First-principles data

Formula & Space group & System & Theory & Remark & Result \\
\hline
TiAs$_2$O$_7$ & #15 & $\mathrm{Si_{As}}$ defect & r2SCAN with HSE06 band edges & - & PL band width W(300 K) for electron capture by the 0 state 0.68 eV \\
Mg(NH$_3$)$_2$Cl$_2$ & #12 & $\mathrm{Mn_{Mg}}$ defect & r2SCAN+rVV10 with HSE06 band edges & The perfect crystal gains by a distortion that a defect or a carrier set off in another calculation, so it is probably unstable at 0 K, and these numbers are for the undistorted form & PL band width W(300 K) for electron capture by the +1 state 0.66 eV \\
arsenopyrite-type RhP$_2$ & - & $\mathrm{O_{P}}$ defect, atomic position 4e: 0.34, 0.62, 0.13 & r2SCAN with HSE06 band edges & further charges may be stable & emission linewidth at room temperature for hole capture by the 0 charge state 0.18 eV \\
BaZr(BO$_3$)$_2$ & #148 & $\mathrm{N_{O}}$ defect & r2SCAN with HSE06 band edges & - & PL band width W(300 K) for electron capture by the 0 state 0.81 eV \\